When La10Sn3Ge3 (space group P-62m) is calculated with DFT-r2SCAN, the electron occupation of the 5p subshell per tin atom is 3.0, the occupied Sn 5p band centre relative to E_F is -1.70 eV, the electron occupation of the 4s subshell per germanium atom is 1.4, the occupied Ge 4s band centre relative to E_F is -7.80 eV, the electron occupation of the 4p subshell per germanium atom is 3.0 and the occupied Ge 4p band centre relative to E_F is -1.62 eV.

When orthorhombic Sc2SeS2 (space group Immm) is calculated with DFT-r2SCAN, the Sc phonon band center is 205 cm-1, the Se phonon band center is 128 cm-1 and the S phonon band center is 245 cm-1.

We ran DFT-r2SCAN on PdPtS2 (space group Pmmm) and found that its electron occupation of the 4d subshell per palladium atom is 8.9, its barycentre of the filled part of the Pd 4d band referenced to the valence band edge E_v is -2.75 eV, its electron occupation of the 5d subshell per platinum atom is 8.6, its barycentre of the filled part of the Pt 5d band referenced to the valence band edge E_v is -2.82 eV, its electron occupation of the 3p subshell per sulfur atom is 4.4 and its barycentre of the filled part of the S 3p band referenced to the valence band edge E_v is -4.31 eV.

When orthorhombic Bi3Y4Se (space group Cmmm) is calculated with r²SCAN+rVV10, the R at λ = 450 nm is 39 %, the R at λ = 550 nm is 38 %, the R at λ = 633 nm is 37 % and the R at λ = 650 nm is 37 %.